Computed values

Task: estimate the DFT (r2SCAN) result for Ga4SnO7 [Pmn21].
Answer: largest longitudinal e 1.02 C/m², largest longitudinal d 15.3 pC/N, largest shear d 14.6 pC/N, size of hydrostatic d 14.4 pC/N, largest longitudinal g 204 mV m/N and largest thickness coupling k2 20.5 %

Task: estimate the r²SCAN+rVV10 and r²SCAN result for ordered Hg$_{0.5}$Cd$_{0.5}$S [Pmn2$_1$].
Answer: largest longitudinal e 0.62 C/m², largest longitudinal d 14.6 pC/N, largest shear d 25.0 pC/N, size of hydrostatic d 1.0 pC/N, largest longitudinal g 105 mV m/N and largest thickness coupling k2 3.2 %

Q: What does r²SCAN+rVV10 and r²SCAN give for Ba1 Hg1 S2 [Pmc2$_1$]?
A: The largest longitudinal e is 0.52 C/m², the largest longitudinal d is 13.2 pC/N, the largest shear d is 26.7 pC/N, the size of hydrostatic d is 4.4 pC/N, the largest longitudinal g is 90.4 mV m/N and the largest thickness coupling k2 is 3.0 %.

Task: estimate the DFT (r2SCAN) result for SrCu2GeSe4 [Ama2].
Answer: largest longitudinal e 0.13 C/m², largest longitudinal d 2.9 pC/N, largest shear d 10.0 pC/N, size of hydrostatic d 1.9 pC/N, largest longitudinal g 27.6 mV m/N and largest thickness coupling k2 0.2 %

Task: estimate the r²SCAN+rVV10 and r²SCAN result for copper tungsten selenide [P$\bar{4}$2m].
Answer: largest longitudinal e 0.07 C/m², largest longitudinal d 2.7 pC/N, largest shear d 6.1 pC/N, size of hydrostatic d 0.0 pC/N, largest longitudinal g 43.4 mV m/N and largest thickness coupling k2 0.3 %

Task: estimate the r²SCAN+rVV10 and r²SCAN result for Y3AlSe6 [Cmc21].
Answer: largest longitudinal e 0.06 C/m², largest longitudinal d 1.0 pC/N, largest shear d 2.2 pC/N, size of hydrostatic d 1.0 pC/N, largest longitudinal g 9.3 mV m/N and largest thickness coupling k2 0.0 %

Q: What does DFT (r2SCAN) give for Cl1 Cu3 S3 Te1 [R3m]?
A: The largest longitudinal e is 0.18 C/m², the largest longitudinal d is 5.6 pC/N, the largest shear d is 13.5 pC/N, the size of hydrostatic d is 1.2 pC/N, the largest longitudinal g is 55.6 mV m/N and the largest thickness coupling k2 is 0.4 %.

Q: What does r²SCAN+rVV10 and r²SCAN give for In2 S2 Se2 Zn1 [C2]?
A: The largest longitudinal e is 0.33 C/m², the largest longitudinal d is 5.4 pC/N, the largest shear d is 9.6 pC/N, the size of hydrostatic d is 0.2 pC/N, the largest longitudinal g is 61.9 mV m/N and the largest thickness coupling k2 is 1.5 %.

Q: What does DFT (r2SCAN) give for ordered Mg$_{0.8}$Cd$_{0.2}$S [P3m1]?
A: The largest longitudinal e is 0.59 C/m², the largest longitudinal d is 11.8 pC/N, the largest shear d is 15.8 pC/N, the size of hydrostatic d is 0.8 pC/N, the largest longitudinal g is 162 mV m/N and the largest thickness coupling k2 is 5.7 %.

Q: What does r²SCAN+rVV10 and r²SCAN give for Rb2 Se3 [Cmc2$_1$]?
A: The largest longitudinal e is 0.25 C/m², the largest longitudinal d is 8.9 pC/N, the largest shear d is 13.9 pC/N, the size of hydrostatic d is 7.9 pC/N, the largest longitudinal g is 109 mV m/N and the largest thickness coupling k2 is 2.5 %.

Q: What does DFT (r2SCAN) give for ordered CuAlTe$_{0.5}$S$_{1.5}$ [C2]?
A: The largest longitudinal e is 0.13 C/m², the largest longitudinal d is 1.4 pC/N, the largest shear d is 2.4 pC/N, the size of hydrostatic d is 0.3 pC/N, the largest longitudinal g is 18.4 mV m/N and the largest thickness coupling k2 is 0.2 %.

Q: What does DFT (r2SCAN) give for Be1 O3 Zn2 [Imm2]?
A: The largest longitudinal e is 0.82 C/m², the largest longitudinal d is 4.0 pC/N, the largest shear d is 7.9 pC/N, the size of hydrostatic d is 0.3 pC/N, the largest longitudinal g is 52.1 mV m/N and the largest thickness coupling k2 is 2.8 %.

Q: What does r²SCAN+U and HSE06 give for nickel cobalt pyrophosphate [C2]?
A: The largest longitudinal e is 0.37 C/m², the largest longitudinal d is 7.7 pC/N, the largest shear d is 23.0 pC/N, the size of hydrostatic d is 0.3 pC/N, the largest longitudinal g is 79.0 mV m/N and the largest thickness coupling k2 is 0.7 %.

Task: estimate the r²SCAN+rVV10 and r²SCAN result for As1 P2 Sb1 [Cm].
Answer: largest longitudinal e 0.67 C/m², largest longitudinal d 31.9 pC/N, largest shear d 58.6 pC/N, size of hydrostatic d 14.8 pC/N, largest longitudinal g 156 mV m/N and largest thickness coupling k2 6.7 %

Task: estimate the DFT (r2SCAN) result for Ge1 Hf1 Ni1 [F$\bar{4}$3m].
Answer: largest longitudinal e 0.61 C/m², largest longitudinal d 3.2 pC/N, largest shear d 5.5 pC/N, size of hydrostatic d 0.0 pC/N, largest longitudinal g 16.0 mV m/N and largest thickness coupling k2 0.7 %

Q: What does DFT (r2SCAN) give for K3VO(CO3)(O2)2 [Cm]?
A: The largest longitudinal e is 0.23 C/m², the largest longitudinal d is 9.5 pC/N, the largest shear d is 18.1 pC/N, the size of hydrostatic d is 2.0 pC/N, the largest longitudinal g is 160 mV m/N and the largest thickness coupling k2 is 1.5 %.

Q: What does DFT (r2SCAN) give for Ba1 O12 Sr2 Y6 [P$\bar{6}$]?
A: The largest longitudinal e is 0.22 C/m², the largest longitudinal d is 1.9 pC/N, the largest shear d is 3.8 pC/N, the size of hydrostatic d is 0.0 pC/N, the largest longitudinal g is 9.0 mV m/N and the largest thickness coupling k2 is 0.1 %.

Task: estimate the r²SCAN+rVV10 and r²SCAN result for Br2 Hg3 Te2 [I2$_1$3].
Answer: largest longitudinal e 0.33 C/m², size of hydrostatic d 0.0 pC/N, largest longitudinal g 98.5 mV m/N, largest clamped film e31f 0.32 C/m² and largest harvesting figure 0.6 GPa

Task: estimate the r²SCAN+U and HSE06 result for Ba1 Bi3 Fe3 O12 Ti1 [R3].
Answer: largest longitudinal e 4.77 C/m², largest longitudinal d 73.6 pC/N, largest shear d 146 pC/N, size of hydrostatic d 28.7 pC/N, largest longitudinal g 105 mV m/N and largest thickness coupling k2 34.6 %

Task: estimate the r²SCAN+rVV10 and r²SCAN result for Ag2 Mg1 Se4 Si1 [I$\bar{4}$2m].
Answer: largest longitudinal e 0.27 C/m², largest longitudinal d 7.9 pC/N, largest shear d 14.1 pC/N, size of hydrostatic d 0.0 pC/N, largest longitudinal g 101 mV m/N and largest thickness coupling k2 1.2 %

Q: What does DFT (r2SCAN) give for Ag2 Al1 S4 Sb1 [P1]?
A: The largest longitudinal e is 1.30 C/m², the largest longitudinal d is 37.4 pC/N, the largest shear d is 75.7 pC/N, the size of hydrostatic d is 14.8 pC/N, the largest longitudinal g is 177 mV m/N and the largest thickness coupling k2 is 12.8 %.